{"formula": "MnSiO3", "sg": "C2/c", "xc": "r2SCAN+U", "distance to the next valence band of its spin [eV]": 0.18}
{"formula": "Mo2Si4O7(PO4)4", "sg": "P-1", "xc": "r2SCAN+U", "distance to the next valence band of its spin [eV]": 0.00}
{"formula": "NpBi3Tl3Se8", "sg": "R-3m", "xc": "r2SCAN+rVV10", "distance to the next valence band of its spin [eV]": 0.06}
{"formula": "TlUP2O8", "sg": "P-3m1", "xc": "r2SCAN+U", "distance to the next valence band of its spin [eV]": 0.12, "distance to the valence top of the other spin [eV]": 0.17}
{"formula": "C10H8N4O6V", "sg": "P2_1", "xc": "r2SCAN+rVV10", "distance to the next valence band of its spin [eV]": 0.00, "distance to the valence top of the other spin [eV]": 1.34}
{"formula": "NpK6O6", "sg": "R-3", "xc": "DFT-r2SCAN", "distance to the next valence band of its spin [eV]": 0.97, "distance to the valence top of the other spin [eV]": 0.91}
{"formula": "PaCl4", "sg": "I41/a", "xc": "r2SCAN+rVV10", "distance to the next valence band of its spin [eV]": 0.00, "distance to the valence top of the other spin [eV]": 2.12}
{"formula": "Pu(BH4)3", "sg": "Fm-3c", "xc": "DFT-r2SCAN", "distance to the next valence band of its spin [eV]": 0.01}
{"formula": "Eu2MnH6", "sg": "Fm-3m", "xc": "DFT-r2SCAN", "distance to the next valence band of its spin [eV]": 0.00}
{"formula": "C11H16Cl2CuN4", "sg": "P-1", "xc": "r2SCAN+rVV10", "distance to the next valence band of its spin [eV]": 0.12}
{"formula": "Cu3(PO4)2", "sg": "P-1", "xc": "DFT-r2SCAN", "distance to the next valence band of its spin [eV]": 0.29}
{"formula": "Cs2NaCuCl6", "sg": "Fm-3m", "xc": "r2SCAN+rVV10", "distance to the next valence band of its spin [eV]": 0.00}